r2SCAN+U predicts that cubic RbCoF3 (Pm-3m) has a bandgap pressure coefficient α_P of -13.9 meV/GPa, a computed volume deformation potential of the band gap a_V of 1.13 eV, a computed logarithmic volume derivative of the minimum direct bandgap of 1.26 eV, a volume dependence of the magnetic moment, ∂ln m/∂ln V of 0.06 and a K of 81.2 GPa. In the lab, it shows a bulk modulus of 80.13 GPa (perovskite (cubic), 295 K, adiabatic, ultrasonic pulse). DFT (r2SCAN) predicts that orthorhombic Mg2ZnSe2S (Cmc21) has a bandgap pressure coefficient α_P of 80.5 meV/GPa, a computed volume deformation potential of the band gap a_V of -4.64 eV, a computed logarithmic volume derivative of the minimum direct bandgap of -4.64 eV and a K of 57.6 GPa. r2SCAN+U predicts that triclinic La5CoRe3O16 (P-1) has a bandgap pressure coefficient α_P of -5.1 meV/GPa, a computed volume deformation potential of the band gap a_V of 0.76 eV, a computed logarithmic volume derivative of the minimum direct bandgap of 0.50 eV, a volume dependence of the magnetic moment, ∂ln m/∂ln V of 0.12 and a K of 150 GPa. r2SCAN+rVV10 predicts that monoclinic C6H6NNaO3S (P21/c) has a bandgap pressure coefficient α_P of -340 meV/GPa, a computed volume deformation potential of the band gap a_V of 4.36 eV, a computed logarithmic volume derivative of the minimum direct bandgap of 3.17 eV and a K of 12.8 GPa. DFT (r2SCAN) predicts that tetragonal LiInO2 has a bandgap pressure coefficient α_P of 46.8 meV/GPa, a computed volume deformation potential of the band gap a_V of -4.32 eV, a computed logarithmic volume derivative of the minimum direct bandgap of -4.94 eV and a K of 92.4 GPa. DFT (r2SCAN) gives RbK2TcO4 (I-42m) a bandgap pressure coefficient α_P of 17.7 meV/GPa, a computed volume deformation potential of the band gap a_V of -0.54 eV, a computed logarithmic volume derivative of the minimum direct bandgap of -0.79 eV and a K of 30.5 GPa. r2SCAN+U gives orthorhombic MgNiF4 (Cmmm) a bandgap pressure coefficient α_P of 10.9 meV/GPa, a computed volume deformation potential of the band gap a_V of -1.24 eV, a computed logarithmic volume derivative of the minimum direct bandgap of -1.25 eV, a volume dependence of the magnetic moment, ∂ln m/∂ln V of -0.01 and a K of 114 GPa. r2SCAN+rVV10 predicts that monoclinic C12H12NO2P (P21) has a bandgap pressure coefficient α_P of -51.9 meV/GPa, a computed volume deformation potential of the band gap a_V of 0.60 eV, a computed logarithmic volume derivative of the minimum direct bandgap of 0.42 eV and a K of 11.6 GPa. DFT (r2SCAN) predicts that tetragonal Al2CO (P-4m2) has a bandgap pressure coefficient α_P of 11.6 meV/GPa, a computed volume deformation potential of the band gap a_V of -1.84 eV, a computed logarithmic volume derivative of the minimum direct bandgap of -1.60 eV and a K of 159 GPa. r2SCAN+U predicts that monoclinic Sm2MnTiO6 (P21/c) (remark: 4f levels left out; 4f moments left out) has a bandgap pressure coefficient α_P of -35.0 meV/GPa, a computed volume deformation potential of the band gap a_V of 6.06 eV, a computed logarithmic volume derivative of the minimum direct bandgap of 5.69 eV, a volume dependence of the magnetic moment, ∂ln m/∂ln V of 0.07 and a K of 173 GPa. r2SCAN+rVV10 gives triclinic C14H22Cd2N6O12 (P-1) a bandgap pressure coefficient α_P of -36.8 meV/GPa, a computed volume deformation potential of the band gap a_V of 0.73 eV, a computed logarithmic volume derivative of the minimum direct bandgap of 0.84 eV and a K of 19.8 GPa. DFT (r2SCAN) predicts that langasite-type La3Zn3SbSi2O14 has a bandgap pressure coefficient α_P of 15.6 meV/GPa, a computed volume deformation potential of the band gap a_V of -1.84 eV, a computed logarithmic volume derivative of the minimum direct bandgap of -1.65 eV and a K of 118 GPa. r2SCAN+rVV10 gives B2 KCl (Pm-3m) a bandgap pressure coefficient α_P of 204 meV/GPa, a computed volume deformation potential of the band gap a_V of -5.15 eV, a computed logarithmic volume derivative of the minimum direct bandgap of -5.32 eV and a K of 25.3 GPa. In the lab, KCl (Pm-3m) shows a bulk modulus of 28.7 GPa (8-coordinate, high-pressure phase). r2SCAN+rVV10 gives AgHg2BSe4 (I-4) a bandgap pressure coefficient α_P of 34.9 meV/GPa, a computed volume deformation potential of the band gap a_V of -2.24 eV, a computed logarithmic volume derivative of the minimum direct bandgap of -2.24 eV and a K of 64.4 GPa. r2SCAN+U gives La2FeCrO6 (P21/c) a bandgap pressure coefficient α_P of 0.9 meV/GPa, a computed volume deformation potential of the band gap a_V of -0.16 eV, a computed logarithmic volume derivative of the minimum direct bandgap of 0.00 eV, a volume dependence of the magnetic moment, ∂ln m/∂ln V of 0.22 and a K of 179 GPa. DFT (r2SCAN) predicts that monoclinic Y2CuP2O (C2/m) has a bandgap pressure coefficient α_P of -11.5 meV/GPa, a computed volume deformation potential of the band gap a_V of 1.15 eV, a computed logarithmic volume derivative of the minimum direct bandgap of 0.96 eV and a K of 99.7 GPa. r2SCAN+U predicts that FeOF (Pmn21) has a bandgap pressure coefficient α_P of 0.4 meV/GPa, a computed volume deformation potential of the band gap a_V of -0.06 eV, a computed logarithmic volume derivative of the minimum direct bandgap of -0.24 eV, a volume dependence of the magnetic moment, ∂ln m/∂ln V of 0.12 and a K of 150 GPa. DFT (r2SCAN) gives monoclinic SrCaLaBiO6 (Pc) a bandgap pressure coefficient α_P of 54.2 meV/GPa, a computed volume deformation potential of the band gap a_V of -6.45 eV, a computed logarithmic volume derivative of the minimum direct bandgap of -6.71 eV and a K of 119 GPa. r2SCAN+rVV10 predicts that Sn(PF6)F (P1) has a bandgap pressure coefficient α_P of -26.7 meV/GPa, a computed volume deformation potential of the band gap a_V of 0.63 eV, a computed logarithmic volume derivative of the minimum direct bandgap of 0.67 eV and a K of 23.4 GPa. r2SCAN+rVV10 gives rhombohedral Ba3AgNbS6 (R-3c) a bandgap pressure coefficient α_P of -24.8 meV/GPa, a computed volume deformation potential of the band gap a_V of 1.33 eV, a computed logarithmic volume derivative of the minimum direct bandgap of 0.97 eV and a K of 53.8 GPa. r2SCAN+rVV10 gives CdBr2 (R-3m) a bandgap pressure coefficient α_P of 3.6 meV/GPa, a computed volume deformation potential of the band gap a_V of -0.07 eV, a computed logarithmic volume derivative of the minimum direct bandgap of -0.07 eV and a K of 19.3 GPa. r2SCAN+rVV10 predicts that rhombohedral GeP2Se6 (R3) has a bandgap pressure coefficient α_P of -41.6 meV/GPa, a computed volume deformation potential of the band gap a_V of 0.87 eV, a computed logarithmic volume derivative of the minimum direct bandgap of 0.86 eV and a K of 20.8 GPa. r2SCAN+rVV10 predicts that C21H12 (R3c) has a bandgap pressure coefficient α_P of -91.7 meV/GPa, a computed volume deformation potential of the band gap a_V of 1.17 eV, a computed logarithmic volume derivative of the minimum direct bandgap of 1.15 eV and a K of 12.7 GPa. r2SCAN+rVV10 gives monoclinic Zn2Sn2Sb3P (C2) a bandgap pressure coefficient α_P of 77.8 meV/GPa, a computed volume deformation potential of the band gap a_V of -4.30 eV, a computed logarithmic volume derivative of the minimum direct bandgap of -4.30 eV and a K of 55.3 GPa. r2SCAN+rVV10 gives SrZnSnSe4 (Ama2) a bandgap pressure coefficient α_P of 4.0 meV/GPa, a computed volume deformation potential of the band gap a_V of -0.15 eV, a computed logarithmic volume derivative of the minimum direct bandgap of -1.43 eV and a K of 36.3 GPa. r2SCAN+rVV10 predicts that triclinic C4H5O3F3 (P-1) has a bandgap pressure coefficient α_P of -70.5 meV/GPa, a computed volume deformation potential of the band gap a_V of 0.93 eV, a computed logarithmic volume derivative of the minimum direct bandgap of 0.83 eV and a K of 13.1 GPa. DFT (r2SCAN) predicts that rhombohedral La9AlGe3S21 (R3) has a bandgap pressure coefficient α_P of -26.1 meV/GPa, a computed volume deformation potential of the band gap a_V of 1.65 eV and a K of 63.2 GPa. DFT (r2SCAN) gives trigonal BiPdTeO6 (P-31c) a bandgap pressure coefficient α_P of 5.5 meV/GPa, a computed volume deformation potential of the band gap a_V of -0.75 eV, a computed logarithmic volume derivative of the minimum direct bandgap of -0.68 eV, a volume dependence of the magnetic moment, ∂ln m/∂ln V of -0.01 and a K of 137 GPa. r2SCAN+rVV10 predicts that monoclinic C2H4O2N2 (P21/c) has a bandgap pressure coefficient α_P of -65.6 meV/GPa, a computed volume deformation potential of the band gap a_V of 1.25 eV, a computed logarithmic volume derivative of the minimum direct bandgap of 1.25 eV and a K of 19.0 GPa. r2SCAN+U gives tetragonal Mn(AsF6)2 (I-42d) a bandgap pressure coefficient α_P of -134 meV/GPa, a computed volume deformation potential of the band gap a_V of 2.67 eV, a computed logarithmic volume derivative of the minimum direct bandgap of 2.67 eV, a volume dependence of the magnetic moment, ∂ln m/∂ln V of 0.00 and a K of 19.9 GPa. DFT (r2SCAN) gives α-ZrW2O8 a bandgap pressure coefficient α_P of 17.1 meV/GPa, a computed volume deformation potential of the band gap a_V of -1.71 eV, a computed logarithmic volume derivative of the minimum direct bandgap of -1.81 eV and a K of 99.9 GPa. Experimentally, ZrW2O8 (P213) has a bulk modulus of 72.5 GPa (cubic). r2SCAN+rVV10 predicts that BaLa2Se4 (Cmcm) has a bandgap pressure coefficient α_P of -50.8 meV/GPa, a computed volume deformation potential of the band gap a_V of 2.56 eV, a computed logarithmic volume derivative of the minimum direct bandgap of 2.56 eV and a K of 50.4 GPa.